Task: estimate the DFT-r2SCAN result for monoclinic InAg<sub>5</sub>F<sub>8</sub> (C2/m).
Answer: G-modulus 7.2 GPa, Young's modulus 20.6 GPa, Poisson ratio (ν) 0.43, mass density 6.11 g/cm³, bulk modulus (K) 41.1 GPa and A^U 3.5

Task: estimate the DFT-PBEsol result for orthorhombic TiHfSi (Fmmm).
Answer: lowest optical phonon frequency at Γ (imaginary shown as negative) 111.5 1/cm, EPC constant λ 0.246 and electronic MFP λ<sub>e</sub> (T = 300 K) 8.325 nm

Q: What does DFT-HSE06 give for the (11-20) surface of Zr3N4 (R-3m) (5.1 Å film)?
A: The specific surface energy is 2.35 J/m2.

Task: estimate the DFT-r2SCAN result for monoclinic Sn<sub>7</sub>Al<sub>2</sub>Sr<sub>5</sub> (C2/m).
Answer: ρλ product along the least favorable axis 86.4 ×10⁻¹⁶ Ω m²

Q: What does r2SCAN+rVV10 give for Cs2Li2GeCl6 (C2/m)?
A: The ⟨q<sub>Bader</sub>⟩(Cs) is 0.88 e, the ⟨q<sub>Bader</sub>⟩(Li) is 0.89 e, the ⟨q<sub>Bader</sub>⟩(Ge) is 1.21 e and the ⟨q<sub>Bader</sub>⟩(Cl) is -0.79 e.

Task: estimate the DFT-r2SCAN result for tetragonal AuLaSi (I-4m2).
Answer: Fermi-level DOS including spin-orbit effects 0.58 per eV per atom

Q: What does r2SCAN+rVV10 give for LaOI (P4/nmm) (at 300 K)?
A: The ω at 50% κ<sub>ph</sub> accumulation is 55 1/cm and the ω at 90% κ<sub>ph</sub> accumulation is 301 1/cm.

Q: What does r2SCAN with HSE06 band edges give for interstitial Ta in Bi3TaO7 (P-1) (in the growth that favours it most) (remark: further charges may be stable)?
A: The formation energy in the +5 charge state with the Fermi level at the valence band maximum is -5.96 eV and the formation energy in the +1 charge state with the Fermi level at the valence band maximum is 4.18 eV.